Calculated properties

tetragonal Ba₂YCu₃O₆ (space group #123) | r2SCAN | conventional cell volume: 351.8 Å³ | number of formula units Z: 2
hexagonal BiCuO₂ (space group #194) | HSE06 | cell volume V: 137.7 Å³ | number of formula units Z: 2 | volume per atom: 17.22 Å³
monoclinic ordered MoAs₀.₅P₁.₅ (space group #8) | r2SCAN | cell volume: 183.6 Å³ | number of atoms in the cell: 12
AuInTe2 (space group R-3m) | PBEsol | conventional cell volume (hexagonal axes, Z = 3): 309.9 Å³
coesite (SiO2) (space group C2/c) | PBE | unit cell volume (Z = 16): 571.4 Å³
tetragonal Li₂BaAl₂O₂N₂ (space group #83) | r2SCAN | unit cell volume: 209.5 Å³ | number of atoms in the cell: 18 | volume per atom: 11.64 Å³
MgCuInTe2S (space group Cm) | r2SCAN | unit cell volume: 335.3 Å³ | number of atoms in the cell: 12 | volume per atom: 27.94 Å³
orthorhombic ordered Hf₀.₇₅Zr₀.₂₅N (space group #44) | PET-OMat-S (machine-learned potential) | volume of the conventional unit cell: 189.3 Å³ | number of atoms in the cell: 16